First-principles data

crystal, symmetry, theory, result
Mg2MnF6, P-31m, Boltzmann equation in r²SCAN+U+rVV10, κC/(κP + κC) at T = 300 K (r2SCAN+U phonon BTE) 4.78 %; average phonon linewidth-to-frequency ratio at 300 K from the Boltzmann transport equation with r2SCAN+U 1.62 %
Mg₂VO₃, #164, Boltzmann equation in r²SCAN+U, κC/(κP + κC) at T = 300 K (r2SCAN+U phonon BTE) 0.73 %; average phonon linewidth-to-frequency ratio at 300 K from the Boltzmann transport equation with r2SCAN+U 0.58 %
GaCr(BO₃)₂, #148, Boltzmann equation in r²SCAN+U, κC/(κP + κC) at T = 300 K (r2SCAN+U phonon BTE) 1.24 %; average phonon linewidth-to-frequency ratio at 300 K from the Boltzmann transport equation with r2SCAN+U 0.79 %
CrVO₄, #12, Boltzmann equation in r²SCAN+U, κC/(κP + κC) at T = 300 K (r2SCAN+U phonon BTE) 3.37 %; r2SCAN+U average phonon linewidth-to-frequency ratio at 300 K 1.6 %
Ca2W3O8, Cm, Boltzmann equation in r²SCAN+U, "κC/(κP + κC) at T = 300 K (r2SCAN+U phonon BTE) 1.89 %; κL,max/κL,min at 300 K from the r²SCAN+U phonon BTE 1.86; lowest directional κL at 300 K (r2SCAN+U, phonon BTE) 7.25 W/(m·K); average phonon linewidth-to-frequency ratio at 300 K from the Boltzmann transport equation with r2SCAN+U 1.11 %; average lattice thermal conductivity at 300 K from the Boltzmann transport equation with r2SCAN+U 10.63 W/(m·K)"